Ti4N3 (space group I4/mmm, No. 139) was studied in r2SCAN, where its shear modulus equals 113 GPa, its modulus of elasticity equals 295 GPa, its Poisson coefficient equals 0.30, its crystallographic density D_x equals 5.15 g/cm3, its modulus of hydrostatic compression equals 247 GPa and its universal anisotropic index equals 0.67.

Within r2SCAN+U, CuFe2V3O12 (space group P-1) is found to have a shear modulus of 33.6 GPa, a modulus of elasticity of 88.2 GPa, a Poisson coefficient of 0.31, a crystallographic density D_x of 3.71 g/cm3, a modulus of hydrostatic compression of 70.6 GPa and a universal anisotropic index of 0.79.

Within r2SCAN, LiAgGa2Se4 (space group I-4, No. 82) is found to have a shear modulus of 19 GPa and a modulus of elasticity of 50 GPa.

CaRu2SiP (space group I4mm) was studied in r2SCAN, where its shear modulus equals 83.5 GPa, its modulus of elasticity equals 206 GPa, its Poisson coefficient equals 0.23, its crystallographic density D_x equals 6.13 g/cm3, its modulus of hydrostatic compression equals 121 GPa and its universal anisotropic index equals 0.57.

Within r2SCAN+rVV10, CsYbTe4 (space group P4/nbm, No. 125) is found to have a shear modulus of 17.6 GPa, a modulus of elasticity of 43.9 GPa, a Poisson coefficient of 0.25, a crystallographic density D_x of 6.17 g/cm3, a modulus of hydrostatic compression of 28.5 GPa and a universal anisotropic index of 1.0.

Y6ScS8 (space group Fm-3m) was studied in r2SCAN, where its shear modulus equals 54.0 GPa, its modulus of elasticity equals 134 GPa, its Poisson coefficient equals 0.24, its crystallographic density D_x equals 4.19 g/cm3, its modulus of hydrostatic compression equals 87.5 GPa and its universal anisotropic index equals 1.1.

Within r2SCAN, NaSbN2 (space group I-42d, No. 122) is found to have a shear modulus of 35 GPa and a modulus of elasticity of 91 GPa.

Ru3Ge7 (space group Im-3m, No. 229) was studied in r2SCAN, where its shear modulus equals 30.6 GPa, its modulus of elasticity equals 85.9 GPa, its Poisson coefficient equals 0.40, its crystallographic density D_x equals 8.25 g/cm3, its modulus of hydrostatic compression equals 147 GPa and its universal anisotropic index equals 3.4.